{"compound": "Ba₃Y₂O₆", "space_group": "I4/mmm, tetragonal", "system": "Co on the Y site (Co_Y)", "method": "r2SCAN, against HSE06's band edges", "position of the defect's donor level below E_CBM [eV]": 2.57, "defect acceptor level above the valence band edge [eV]": 2.20, "deepest defect energy level (above the VBM or below the CBM, whichever is closer) [eV]": 1.78, "defect emission peak energy [eV]": 1.09, "classical energy barrier to non-radiative capture at the defect [eV]": 0.27}
{"compound": "GeSe₂", "space_group": "Fdd2, orthorhombic", "system": "Li in an interstitial position (Liᵢ)", "method": "r2SCAN, against HSE06's band edges", "remark": "relaxed again to a volume 10% larger than its try's", "position of the defect's donor level below E_CBM [eV]": 0.62, "deepest defect energy level (above the VBM or below the CBM, whichever is closer) [eV]": 0.62}